First-principles data

formula & symmetry & case & method & cell volume per atom [Å³ per atom] \\
\hline
Mn2CuPdNi2 & P4/mmm, No. 123 & at 4 GPa & PBEsol & 12.0 \\
LaYAu & Amm2, No. 38 & - & r2SCAN & 29.0 \\
V6PtAl5 & Immm, No. 71 & - & r2SCAN & 14.5 \\
Mg2Hg4Se5S & Cm, No. 8 & +1.5% biaxial strain in the (100) plane & HSE06 & 28.1 \\